Computed values

BeCl3Cs in C2/m
functional: r²SCAN+rVV10
remark: without LO-TO splitting
maximum zone-center phonon frequency (no LO-TO splitting): 624 cm⁻¹

GeSnTe2 in R3m, temperature: 300
functional: Boltzmann equation in PET-MAD, on a structure that the potential relaxed and DFT didn't
κC/(κP + κC) at 300 K (phonon BTE, ML potential): 8.67 %
Γ_4ph/Γ_total of heat-carrying modes (300 K, BTE, ML potential): 19.5 %
cutoff MFP giving half of the total lattice thermal conductivity at 300 K by the BTE with a machine-learned force field: 7.4 nm
aa component of the lattice thermal conductivity tensor at 300 K (phonon Boltzmann equation, ML interatomic potential): 1.79 W/mK
κL along b at 300 K (BTE, MLIP): 1.79 W/mK
lattice thermal conductivity along the c axis at 300 K (BTE, MLIP): 1.15 W/mK

N8Sc3TiZr3 in R-3m
functional: r2SCAN
absorptive part of the interband relative permittivity at 0.5 eV: 1.2
absorptive part of the interband relative permittivity at 0.75 eV: 0.32
absorptive part of the interband relative permittivity at 1 eV: 0.13
absorptive part of the interband relative permittivity at 1.25 eV: 0.84
absorptive part of the interband relative permittivity at 1.5 eV: 1.4
absorptive part of the interband relative permittivity at 2 eV: 0.72

C2InV5 in Immm
functional: PBEsol
bulk modulus B: 217 GPa